First-principles data

With perturbation theory (r2SCAN), we obtain for CdZnSb3As [P41] an ε<sub>∞</sub> used in AMSET of 12.6.